Simulation summary

Crystal  Space group  Functional  Average volume per atom [Å³/atom]
EuIr2GeSi  I4mm  r2SCAN  17.7